First-principles data

RbLi2PSe4 (I-42m) was studied in r2SCAN+rVV10, where its total spin moment equals 0.00 μB per formula unit. Within LDA, manganese selenide (MnSe) (I-4m2) is found to have a net moment per formula unit of 0.00 μB. FeCrWO6 (P42nm) was studied in r2SCAN+U, where its total spin moment equals 2.00 μB/formula unit. Within r2SCAN+rVV10, C14H20CuN10O8 (P-1) is found to have a net moment of 1.00 μB/formula unit.